First-principles data

compound, symmetry, functional, remark, net magnetic moment [μB per formula unit]
CuVO4, Imma, r2SCAN+U, -, 0.00
CoGeMn, P4/nmm, r²SCAN, -, 0.00
AsCu2Mn2P, P4mm, PW91, not the ground state, 4.85
SnTi7, I4/mmm, HISS, another spin order may be lower, 3.43
LaYCo4Au4As4, Pm, PW91, another spin order may be lower, 1.83
HfZrCo2Au2Zn2, P-4m2, DFT-LDA, another spin order may be lower, 0.88
B6Mn5, Cmmm, r²SCAN, -, 11.30
Co3Fe3Ni4, P3m1, r²SCAN, another spin order may be lower, 15.79
BBeCN3, P63/m, HSE, -, 0.00
Be16SnTe32Zn15, I-4m2, HSE, -, 0.00
HoN, Fm-3m, r²SCAN, 4f moments left out, 0.00
InNbO3, P-1, r²SCAN, the magnetic order is undecided, 0.26
FeRu4Sn2Ti, I41/amd, r2SCAN+rVV10, -, 4.19
LaN, P63/mmc, GGA-PBE, -, 0.00
FeBrCl, P4/nmm, WC, another spin order may be lower, 4.00
FePt3, P4/mmm, AM05, -, 0.00
AlRe4Ta2W, I4/mmm, r²SCAN, -, 0.00
In2SbSe, I41/amd, r²SCAN, -, 0.00
half-Heusler NiSnTi, -, r²SCAN, -, 0.00
CaAl2, Imma, r²SCAN, -, 0.00
CaMgW2O8, P21/c, PBE0, -, 0.00
ClCo2F5, C2, r2SCAN+U, -, 0.00
FeHgMg14O32Si8, P-1, r2SCANh, the magnetic order is undecided, 4.00
H4O4Si3, P21, r2SCAN+D4, -, 0.00
CaPd3S4, Pm-3n, r²SCAN, -, 0.00
Ag2Te, R3, GGA-PBE, -, 0.00
Co3Fe6Ti, Cmmm, GGA-PBE, -, 18.58
CPd3Pu, Pm-3m, PBEsol+SOC, another spin order may be lower, 4.68
CrFeO6Y2, P21/c, r2SCANh, -, 2.0
As2CaIn2, P63/mmc, r2SCAN+rVV10, -, 0.00
Al2Mo, Fm-3m, DFT-LDA, doubtful, 0.01
Fe2O3, Pnma, r2SCAN+U+rVV10, -, 0.00